Computed values

Rh4NiFe5 [P3m1, trigonal] was studied in PET-OMat-S (machine-learned potential), where its E_form equals 0.06 eV atom⁻¹. A slab cut parallel to the (110) plane of ScAu (roughly 14 angstroms thick) was studied in MS-PBEl, where its computed band gap Eg equals 0.00 eV.